r²SCAN run on Ti2Al0.5In0.5C [P63/mmc], random alloy finished: mean nearest neighbour distances (Ti–Al) = 2.95 Å, mean nearest neighbour distances (Ti–In) = 2.97 Å, mean nearest neighbour distances (Al–Al) = 3.03 Å, mean nearest neighbour distances (Al–In) = 3.10 Å, mean nearest neighbour distances (In–In) = 3.14 Å